| compound | symmetry | functional | shear modulus [GPa] | Young's modulus [GPa] | Poisson ratio | density [g/cm³] | hydrostatic bulk modulus [GPa] | universal anisotropy index |
|---|---|---|---|---|---|---|---|---|
| K2NiMo2O8 | Cmce | r²SCAN+U | 19.9 | 51.7 | 0.30 | 3.46 | 41.4 | 0.84 |